ordered NaI0.8Cl0.2 (I4/mmm) | r2SCAN+rVV10 shifted to the HSE06 gap | threshold energy for direct absorption of 1 per micrometer 4.82 eV | calculated onset–gap separation (E_onset − E_gap) 0.04 eV | threshold energy for direct absorption of 10 per micrometer 5.90 eV | linear absorption coefficient (direct transitions, 589 nm) 0.00 per μm | ideal solar cell efficiency for a 0.5 μm thick absorber with direct absorption only 0.0 %
Ca5Te3O14 (Cmce) | r2SCAN shifted to the HSE06 gap | threshold energy for direct absorption of 1 per micrometer 4.31 eV | calculated onset–gap separation (E_onset − E_gap) 0.61 eV | threshold energy for direct absorption of 10 per micrometer 5.46 eV | linear absorption coefficient (direct transitions, 589 nm) 0.00 per μm | ideal solar cell efficiency for a 0.5 μm thick absorber with direct absorption only 0.0 %
C16H8F6O2 (P21/c) | r2SCAN+rVV10 shifted to the HSE06 gap | threshold energy for direct absorption of 1 per micrometer 3.59 eV | calculated onset–gap separation (E_onset − E_gap) 0.49 eV | threshold energy for direct absorption of 10 per micrometer 3.59 eV | linear absorption coefficient (direct transitions, 589 nm) 0.00 per μm | ideal solar cell efficiency for a 0.5 μm thick absorber with direct absorption only 0.8 %
delta-ZnAu2(CN)4 (C2/c) | r2SCAN shifted to the HSE06 gap | threshold energy for direct absorption of 1 per micrometer 3.72 eV | calculated onset–gap separation (E_onset − E_gap) 0.00 eV | threshold energy for direct absorption of 10 per micrometer 3.82 eV | linear absorption coefficient (direct transitions, 589 nm) 0.00 per μm | ideal solar cell efficiency for a 0.5 μm thick absorber with direct absorption only 0.5 %
Ni2K3Cl7 (I4/mmm) | r2SCAN+U shifted to the HSE06 gap | threshold energy for direct absorption of 1 per micrometer 4.17 eV | calculated onset–gap separation (E_onset − E_gap) 0.32 eV | threshold energy for direct absorption of 10 per micrometer 4.31 eV | linear absorption coefficient (direct transitions, 589 nm) 0.00 per μm | ideal solar cell efficiency for a 0.5 μm thick absorber with direct absorption only 0.0 %
indium oxide fluoride (P41212) | r2SCAN shifted to the HSE06 gap | threshold energy for direct absorption of 1 per micrometer 3.73 eV | calculated onset–gap separation (E_onset − E_gap) 0.53 eV | threshold energy for direct absorption of 10 per micrometer 5.10 eV | linear absorption coefficient (direct transitions, 589 nm) 0.00 per μm | ideal solar cell efficiency for a 0.5 μm thick absorber with direct absorption only 0.4 %
Pb2CaO2Cl2 (C2/m) | r2SCAN+rVV10 shifted to the HSE06 gap | threshold energy for direct absorption of 1 per micrometer 3.56 eV | calculated onset–gap separation (E_onset − E_gap) 0.11 eV | threshold energy for direct absorption of 10 per micrometer 4.77 eV | linear absorption coefficient (direct transitions, 589 nm) 0.00 per μm | ideal solar cell efficiency for a 0.5 μm thick absorber with direct absorption only 1.0 %
NaH3F4 (R-3c) | r2SCAN shifted to the HSE06 gap | threshold energy for direct absorption of 1 per micrometer 10.01 eV | calculated onset–gap separation (E_onset − E_gap) 0.40 eV | threshold energy for direct absorption of 10 per micrometer 10.51 eV | linear absorption coefficient (direct transitions, 589 nm) 0.00 per μm | ideal solar cell efficiency for a 0.5 μm thick absorber with direct absorption only 0.0 %
C4H9N3O6 (P1) | r2SCAN+rVV10 shifted to the HSE06 gap | threshold energy for direct absorption of 1 per micrometer 5.92 eV | calculated onset–gap separation (E_onset − E_gap) 0.36 eV | threshold energy for direct absorption of 10 per micrometer 6.93 eV | linear absorption coefficient (direct transitions, 589 nm) 0.00 per μm | ideal solar cell efficiency for a 0.5 μm thick absorber with direct absorption only 0.0 %
C11H9N3O4 (P21/m) | r2SCAN+rVV10 shifted to the HSE06 gap | threshold energy for direct absorption of 1 per micrometer 4.11 eV | calculated onset–gap separation (E_onset − E_gap) 0.19 eV | threshold energy for direct absorption of 10 per micrometer 5.03 eV | linear absorption coefficient (direct transitions, 589 nm) 0.00 per μm | ideal solar cell efficiency for a 0.5 μm thick absorber with direct absorption only 0.0 %
potassium orthogermanate (P21/c) | r2SCAN shifted to the HSE06 gap | threshold energy for direct absorption of 1 per micrometer 5.03 eV | calculated onset–gap separation (E_onset − E_gap) 0.51 eV | threshold energy for direct absorption of 10 per micrometer 5.55 eV | linear absorption coefficient (direct transitions, 589 nm) 0.00 per μm | ideal solar cell efficiency for a 0.5 μm thick absorber with direct absorption only 0.0 %
YPmNa2F8 (I-4m2) | r2SCAN shifted to the HSE06 gap (remark: 4f levels left out) | threshold energy for direct absorption of 1 per micrometer 9.57 eV | calculated onset–gap separation (E_onset − E_gap) 0.39 eV | threshold energy for direct absorption of 10 per micrometer 9.93 eV | linear absorption coefficient (direct transitions, 589 nm) 0.00 per μm | ideal solar cell efficiency for a 0.5 μm thick absorber with direct absorption only 0.0 %
ZnVF6 (P-1) | r2SCAN+U shifted to the HSE06 gap | threshold energy for direct absorption of 1 per micrometer 3.36 eV | calculated onset–gap separation (E_onset − E_gap) 0.09 eV | threshold energy for direct absorption of 10 per micrometer 5.41 eV | linear absorption coefficient (direct transitions, 589 nm) 0.00 per μm | ideal solar cell efficiency for a 0.5 μm thick absorber with direct absorption only 1.1 %
Fr2PuCl6 (P-3m1) | r2SCAN+rVV10 shifted to the HSE06 gap | threshold energy for direct absorption of 1 per micrometer 2.91 eV | calculated onset–gap separation (E_onset − E_gap) 0.05 eV | threshold energy for direct absorption of 10 per micrometer 4.01 eV | linear absorption coefficient (direct transitions, 589 nm) 0.00 per μm | ideal solar cell efficiency for a 0.5 μm thick absorber with direct absorption only 2.3 %
Li2HgI4 (I-42m) | r2SCAN+rVV10 shifted to the HSE06 gap | threshold energy for direct absorption of 1 per micrometer 3.06 eV | calculated onset–gap separation (E_onset − E_gap) 0.03 eV | threshold energy for direct absorption of 10 per micrometer 3.46 eV | linear absorption coefficient (direct transitions, 589 nm) 0.00 per μm | ideal solar cell efficiency for a 0.5 μm thick absorber with direct absorption only 3.9 %
Li4B9S9 (P-1) | r2SCAN shifted to the HSE06 gap | threshold energy for direct absorption of 1 per micrometer 3.83 eV | calculated onset–gap separation (E_onset − E_gap) 0.17 eV | threshold energy for direct absorption of 10 per micrometer 4.48 eV | linear absorption coefficient (direct transitions, 589 nm) 0.00 per μm | ideal solar cell efficiency for a 0.5 μm thick absorber with direct absorption only 0.3 %
C20H10F8O4 (P-1) | r2SCAN+rVV10 shifted to the HSE06 gap | threshold energy for direct absorption of 1 per micrometer 3.43 eV | calculated onset–gap separation (E_onset − E_gap) 0.14 eV | threshold energy for direct absorption of 10 per micrometer 3.44 eV | linear absorption coefficient (direct transitions, 589 nm) 0.00 per μm | ideal solar cell efficiency for a 0.5 μm thick absorber with direct absorption only 1.5 %
KEuCr2O8 (C2/m) | r2SCAN shifted to the HSE06 gap | threshold energy for direct absorption of 1 per micrometer 3.35 eV | calculated onset–gap separation (E_onset − E_gap) 0.03 eV | threshold energy for direct absorption of 10 per micrometer 4.02 eV | linear absorption coefficient (direct transitions, 589 nm) 0.00 per μm | ideal solar cell efficiency for a 0.5 μm thick absorber with direct absorption only 1.8 %
Li2SnSe3·7H2O (P-1) | r2SCAN+rVV10 shifted to the HSE06 gap | threshold energy for direct absorption of 1 per micrometer 3.16 eV | calculated onset–gap separation (E_onset − E_gap) 0.17 eV | threshold energy for direct absorption of 10 per micrometer 3.35 eV | linear absorption coefficient (direct transitions, 589 nm) 0.00 per μm | ideal solar cell efficiency for a 0.5 μm thick absorber with direct absorption only 3.1 %
MnBiCa2O6 (Cmc21) | r2SCAN+U shifted to the HSE06 gap | threshold energy for direct absorption of 1 per micrometer 3.09 eV | calculated onset–gap separation (E_onset − E_gap) 0.09 eV | threshold energy for direct absorption of 10 per micrometer 3.51 eV | linear absorption coefficient (direct transitions, 589 nm) 0.00 per μm | ideal solar cell efficiency for a 0.5 μm thick absorber with direct absorption only 3.5 %
C6H12ClCuNO5 (Cc) | r2SCAN+rVV10 shifted to the HSE06 gap | threshold energy for direct absorption of 1 per micrometer 4.03 eV | calculated onset–gap separation (E_onset − E_gap) 0.28 eV | threshold energy for direct absorption of 10 per micrometer 5.24 eV | linear absorption coefficient (direct transitions, 589 nm) 0.00 per μm | ideal solar cell efficiency for a 0.5 μm thick absorber with direct absorption only 0.0 %
NaAs4O6At (P6/mmm) | r2SCAN+rVV10 shifted to the HSE06 gap | threshold energy for direct absorption of 1 per micrometer 3.77 eV | calculated onset–gap separation (E_onset − E_gap) 0.48 eV | threshold energy for direct absorption of 10 per micrometer 3.80 eV | linear absorption coefficient (direct transitions, 589 nm) 0.00 per μm | ideal solar cell efficiency for a 0.5 μm thick absorber with direct absorption only 0.3 %
C42H30N2O2 (P-1) | r2SCAN+rVV10 shifted to the HSE06 gap | threshold energy for direct absorption of 1 per micrometer 2.78 eV | calculated onset–gap separation (E_onset − E_gap) 0.13 eV | threshold energy for direct absorption of 10 per micrometer 2.78 eV | linear absorption coefficient (direct transitions, 589 nm) 0.00 per μm | ideal solar cell efficiency for a 0.5 μm thick absorber with direct absorption only 7.0 %
stannous orthophosphate (P21/c) | r2SCAN shifted to the HSE06 gap | threshold energy for direct absorption of 1 per micrometer 4.69 eV | calculated onset–gap separation (E_onset − E_gap) 0.33 eV | threshold energy for direct absorption of 10 per micrometer 4.89 eV | linear absorption coefficient (direct transitions, 589 nm) 0.00 per μm | ideal solar cell efficiency for a 0.5 μm thick absorber with direct absorption only 0.0 %
ScNa2KBr6 (R3) | r2SCAN+rVV10 shifted to the HSE06 gap | threshold energy for direct absorption of 1 per micrometer 4.83 eV | calculated onset–gap separation (E_onset − E_gap) 0.00 eV | threshold energy for direct absorption of 10 per micrometer 4.85 eV | linear absorption coefficient (direct transitions, 589 nm) 0.00 per μm | ideal solar cell efficiency for a 0.5 μm thick absorber with direct absorption only 0.0 %
CaFe2P2O8 (C2/c) | r2SCAN+U shifted to the HSE06 gap | threshold energy for direct absorption of 1 per micrometer 4.28 eV | calculated onset–gap separation (E_onset − E_gap) 0.45 eV | threshold energy for direct absorption of 10 per micrometer 6.35 eV | linear absorption coefficient (direct transitions, 589 nm) 0.00 per μm | ideal solar cell efficiency for a 0.5 μm thick absorber with direct absorption only 0.0 %
nickel(II) metavanadate (Amm2) | r2SCAN+U shifted to the HSE06 gap | threshold energy for direct absorption of 1 per micrometer 3.37 eV | calculated onset–gap separation (E_onset − E_gap) 0.14 eV | threshold energy for direct absorption of 10 per micrometer 4.16 eV | linear absorption coefficient (direct transitions, 589 nm) 0.00 per μm | ideal solar cell efficiency for a 0.5 μm thick absorber with direct absorption only 1.8 %
BaAlNpO6 (P312) | r2SCAN shifted to the HSE06 gap | threshold energy for direct absorption of 1 per micrometer 3.01 eV | calculated onset–gap separation (E_onset − E_gap) 0.14 eV | threshold energy for direct absorption of 10 per micrometer 3.86 eV | linear absorption coefficient (direct transitions, 589 nm) 0.00 per μm | ideal solar cell efficiency for a 0.5 μm thick absorber with direct absorption only 3.5 %
barium metastannate (Pnma) | r2SCAN shifted to the HSE06 gap | threshold energy for direct absorption of 1 per micrometer 4.17 eV | calculated onset–gap separation (E_onset − E_gap) 0.17 eV | threshold energy for direct absorption of 10 per micrometer 4.92 eV | linear absorption coefficient (direct transitions, 589 nm) 0.00 per μm | ideal solar cell efficiency for a 0.5 μm thick absorber with direct absorption only 0.0 %
MgPb2SrCl8 (P2/m) | r2SCAN shifted to the HSE06 gap + SOC | threshold energy for direct absorption of 1 per micrometer 4.18 eV | calculated onset–gap separation (E_onset − E_gap) 0.26 eV | threshold energy for direct absorption of 10 per micrometer 4.37 eV | linear absorption coefficient (direct transitions, 589 nm) 0.00 per μm | ideal solar cell efficiency for a 0.5 μm thick absorber with direct absorption only 0.0 %
Na3Sr2TaO6 (C2/m) | r2SCAN shifted to the HSE06 gap | threshold energy for direct absorption of 1 per micrometer 5.52 eV | calculated onset–gap separation (E_onset − E_gap) 0.21 eV | threshold energy for direct absorption of 10 per micrometer 5.94 eV | linear absorption coefficient (direct transitions, 589 nm) 0.00 per μm | ideal solar cell efficiency for a 0.5 μm thick absorber with direct absorption only 0.0 %
orthorhombic BIBO | r2SCAN shifted to the HSE06 gap + SOC | threshold energy for direct absorption of 1 per micrometer 4.43 eV | calculated onset–gap separation (E_onset − E_gap) 0.11 eV | threshold energy for direct absorption of 10 per micrometer 4.58 eV | linear absorption coefficient (direct transitions, 589 nm) 0.00 per μm | ideal solar cell efficiency for a 0.5 μm thick absorber with direct absorption only 0.0 %